Simulation summary

| Formula | Method | Interfacial energy σ [J/m2] |
|---|---|---|
| AlGaN2 (000-1) contacted by Ni2B | r2SCAN | 2.47 |
| 6H-SiC (000-1) contacted by AuPb2 | r2SCAN | 1.71 |
| Y on InGaP2(001) | r2SCAN | -3.62 |
| Si (111) contacted by ErSi, with segregated Ti | r2SCAN | 0.55 |
| Pt2Ga3 on AlN(10-10) | r2SCAN | 1.53 |
| Lu on AlAs(110) | r2SCAN | -1.61 |
| ErSb on ZnS(110) | r2SCAN | -0.718 |
| BaSi on Si(111), with segregated P | r2SCAN | 0.12 |